zinc indium tin phosphide (ZnIn2SnP4) (I-42m, tetragonal), neutral P vacancy (V_P), at the P-rich extreme; DFT (r2SCAN); E_f (unrelaxed): 2.96 eV; Δμ_tot: 1 Bohr magnetons
Cr-Fe-Rh-Ga compound CrFeRh4Ga2 (P4/mmm, tetragonal); DFT (r2SCAN); free-carrier plasma frequency: 1.81 eV; RMS Fermi velocity: 2.95 ×10⁵ m/s; product of electrical resistivity ρ and carrier mean free path λ: 49.2 ×10⁻¹⁶ Ω m²; lowest free-carrier plasma energy: 1.71 eV; maximum plasma energy ħω_p: 1.86 eV; figure of merit ρλ along the optimal transport axis: 47.5 ×10⁻¹⁶ Ω m²
Ca-Au-Zn compound Ca5Au5Zn2 (C2/m, monoclinic); DFT (r2SCAN); free-carrier plasma energy without interband screening: 3.94 eV; lowest of the three principal unscreened plasma energies: 3.53 eV; lowest plasmon frequency: 10.32 eV; −ε1/ε2 at 633 nm: 0.95; solar-weighted absorptance of an optically thick sample: 32 %; light transmittance τv of a 10 nm layer: 42 %
Cs3TaTe2Po2 (Fmm2); DFT (r2SCAN); CBM effective mass: 0.92 m_0
BaMgAu2Sn (I-4m2); hybrid DFT (HSE06); minimum optical phonon frequency ω_min at the Γ point (imaginary modes negative): 55.08 1/cm
strontium gallium ruthenium oxide (Sr6GaRu2O12) (C2/m, monoclinic); DFT (r2SCAN); density: 5.72 g/cm³
V-Cr-Fe-Al compound VCrFeAl (F-43m, cubic); DFT (r2SCAN); shear modulus: 104 GPa; tensile modulus: 257 GPa; Poisson ratio (ν): 0.24; density: 6.20 g/cm³; bulk modulus B: 162 GPa; universal elastic anisotropy index: 0.30
CaMg2N2O8 (P-3, trigonal); hybrid DFT (HSE06); minimum optical phonon frequency ω_min at the Γ point (imaginary modes negative): -146.6 1/cm
Sc3Br7Cl (Cm); r2SCAN+rVV10; total magnetic moment per atom: 0.09 μ_B/atom
TlMnGe2Cl8 (P-1, triclinic); r2SCAN+U+rVV10 shifted to the HSE06 gap; RI (long-wavelength limit): 2.04; optical dielectric constant: 4.18; real refractive index (589 nm): 1.95; Δn(λ → ∞): 0.125; birefringence at 589 nm: 0.211; photon energy at which the direct absorption coefficient reaches 1 μm⁻¹: 1.62 eV
spinel CdCr2Se4 (Fd-3m, cubic); AM05; longitudinal acoustic velocity (vL): 4.30 km/s; transverse elastic wave velocity: 2.12 km/s; Debye characteristic temperature: 252 K [experimental value: Debye temperature 360 K (spinel, 90 K)]
cadmium iron protactinium oxide (CdFePa2O8) (I-4, tetragonal); r2SCAN shifted to the HSE06 gap; computed excess of the optical onset over the energy gap: 0.08 eV; photon energy at which the direct absorption coefficient reaches 10 μm⁻¹: 1.99 eV; direct absorption coefficient at 589 nm: 6.9 per μm; maximum theoretical PV efficiency for a 0.5-micrometer-thick absorber (direct absorption only): 25.0 %
Yb-Mg-Pd compound Yb4MgPd (F-43m, cubic); DFT (r2SCAN) (remark: metallic, and in good metals electrons carry most of the heat); Pugh's ductility index (B/G): 2.19; speed of longitudinal sound waves: 2.68 km/s; shear-wave speed cs: 1.43 km/s; mean sound velocity vm: 1.59 km/s; Debye characteristic temperature: 155 K; glass limit of κ_lat: 0.33 W/m·K
Cu2Ni3Sn2 (Cm), (010) surface, 3.9 Å film; DFT (r2SCAN); mean nearest-neighbor separation: 2.387 angstrom; z_max − z_min of the slab's atomic positions: 2.574 angstrom; minimum nearest-neighbour distance: 2.314 angstrom
Sr-Mg-Al compound SrMg6Al2 (P4/mmm, tetragonal), neutral Sr-on-Mg antisite (Sr_Mg) (site 1 of 3), 72-site supercell, all Δμ = 0 relative to the elemental phases; DFT (r2SCAN); defect formation energy: 0.87 eV
yttrium scandium sulfide (YSc4S6) (Cmcm, orthorhombic); DFT (r2SCAN); first-neighbor distance r(Sc–S): 2.58 angstrom; first-neighbor distance r(Y–S): 2.71 angstrom
Ni5PdB2 (Immm); DFT (r2SCAN); first-neighbor distance r(Ni–B): 1.99 angstrom; first-neighbor distance r(Ni–Pd): 2.54 angstrom
thallium cobalt vanadium chloride (TlCoVCl6) (C2, monoclinic); r2SCAN+U+rVV10; density of states effective mass for electrons: 8.1 m_0; effective density of states in the conduction band at 300 K: 5.7e+20 cm^-3; CB1–CB2 separation within the CBM spin channel: 1.13 eV; hole effective mass: 9.3 m_0; hole density-of-states effective mass: 9.0 m_0; Nv at 300 K: 6.7e+20 cm^-3
Ca2BiSb2 (Immm), +2.4% biaxial strain in the (100) plane; DFT (PBEsol); minimum optical phonon frequency ω_min at the Γ point (imaginary modes negative): 50.81 1/cm
Hf-Co-Ru compound HfCo4Ru (F-43m, cubic); DFT (r2SCAN); interband imaginary permittivity ε″ at 0.5 eV: 96; interband imaginary permittivity ε″ at 0.75 eV: 92; interband imaginary permittivity ε″ at 1 eV: 55; interband imaginary permittivity ε″ at 1.25 eV: 38; interband imaginary permittivity ε″ at 1.5 eV: 37; interband imaginary permittivity ε″ at 2 eV: 23
Pu7SiCl12 (R-3, rhombohedral); r2SCAN+U; total magnetic moment per atom: 2.00 μ_B/atom
lithium vanadium fluoride (LiVF6) (C2/m, monoclinic), uniaxial ε_[001] = +2.4%, ε⊥ = 0; DFT (r2SCAN); direction-averaged optical dielectric constant: 2.386; direction-averaged n(0): 1.545
La6As2Te3Se (C2/m, monoclinic); r2SCAN+rVV10; first-neighbor distance r(La–As): 3.01 angstrom; first-neighbor distance r(La–Se): 3.06 angstrom; first-neighbor distance r(La–Te): 3.26 angstrom
yttrium carbide (Y4C7) (P21/c, monoclinic), Al atom occupying a C lattice site (Al_C), lattice site 2a (0 0 0), growth environment most favourable for its incorporation; r2SCAN with HSE06 band edges (remark: further charges may be stable); ΔHf (EF = E_VBM + Eg/2): 2.48 eV